Calculated properties

Q: What does r2SCAN with HSE06 band edges give for a Te-site vacancy in trigonal BaGeTeO$_{6}$ (space group P312, No. 149) (remark: further charges may be stable)?
A: The (3−/4−) transition level above the valence band is 4.48 eV and the (3−/4−) transition level below the conduction band is 0.54 eV.

Task: estimate the r2SCAN+rVV10 result for monoclinic ordered Ba$_{0.5}$Sr$_{1.5}$Pt (space group C2/m, No. 12).
Answer: monolayer thickness between outermost atomic centers 3.55 angstrom, interlayer spacing in the crystal 6.97 angstrom and min. interlayer contact length 4.50 angstrom

Task: estimate the WC result for NiCu2 (space group C2/m) (at 16 GPa).
Answer: near-Fermi-level density of states (DOS, window half-width ≈ 0.2 eV) 0.662 states/eV per atom

Q: What does optB88-vdW give for cubic Na$_{2}$Rh (space group Fm-3m, No. 225)?
A: The formation enthalpy is 0.7 eV/atom.